r2SCAN+rVV10 predicts that C14H2F10N2 (space group P21/c) has an energy above hull of 380 meV/atom, a cohesive energy of 5.28 eV/atom and a density of 2.04 g/cm³. r²SCAN gives orthorhombic Mg₂Au intermetallic (space group No. 62) (remark: metallic, and in good metals electrons carry most of the heat) a bulk over shear modulus of 2.75, a longitudinal sound speed of 3.60 km/s, a transverse sound speed of 1.78 km/s, a mean sound speed of 2.00 km/s, a Debye temperature of 223 K and a minimum lattice thermal conductivity of 0.56 W/(m K). r²SCAN predicts that tetragonal Cu₁₂GaGe₃ (copper gallium germanide) (space group No. 123) has a width of hyperbolic range of 0.00 eV and a mean interband ε2 from 800 to 2500 nm of 32. PET-OMAD-S (machine-learned potential) gives rhombohedral CaYSbS (space group No. 160) a bulk modulus of 56 GPa. r2SCAN+rVV10 predicts that monoclinic ordered ZnSnSb₁.₅P₀.₅ (space group No. 5) has a hole mass (at 18° from a) of 0.11 m_e, a hole mass (along b) of 0.32 m_e and a hole mass (at 18° from the normal to the ab plane) of 1.4 m_e. r2SCAN+rVV10 gives monoclinic Tl₅AtCl₄ (space group No. 12) a mean Bader basin volume (Tl) of 31.6 Å³, a mean Bader basin volume (At) of 50.8 Å³ and a mean Bader basin volume (Cl) of 31.5 Å³. r2SCAN+rVV10 gives monoclinic BaSr₂LaSe₄ (barium strontium lanthanum selenide) (space group No. 10) a states at the Fermi level per eV per atom of its element (Ba 5d) of 0.37, a states at the Fermi level per eV per atom of its element (Sr 4d) of 0.29, a states at the Fermi level per eV per atom of its element (La 5d) of 0.98, a states at the Fermi level per eV per atom of its element (La 4f) of 0.14 and a states at the Fermi level per eV per atom of its element (Se 4p) of 0.036. r2SCAN with spin–orbit coupling predicts that CB electrons in rhombohedral AgNO₃ (space group No. 161) has a Seebeck coefficient at 900 K (doping 1e+18 per cm³) of -722 μV/K, a Seebeck coefficient at 900 K (doping 1e+19 per cm³) of -523 μV/K, a Seebeck coefficient at 900 K (doping 1e+20 per cm³) of -327 μV/K and a Seebeck coefficient at 900 K (doping 1e+21 per cm³) of -144 μV/K.